Calculated properties

MgGaF5 in P212121, No. 19 (at 300 kelvin) was studied in DFT-r2SCAN, where its lattice thermal conductivity (a) equals 4.6 W/(m K), its lattice thermal conductivity (b) equals 4.7 W/(m K) and its lattice thermal conductivity (c) equals 2.6 W/(m K).
Al2SiS in I-42d, No. 122 (at 600 kelvin) was studied in DFT-r2SCAN, where its lattice thermal conductivity equals 11 W/(m K), its isotopically pure lattice thermal conductivity equals 11 W/(m K), its lattice thermal conductivity in 100 nm grains equals 6.8 W/(m K), its lattice thermal diffusivity equals 5.8 mm²/s, its isochoric heat capacity equals 1.83 MJ/(m³ K) and its heat capacity weighted anharmonic linewidth percent of frequency equals 2.2.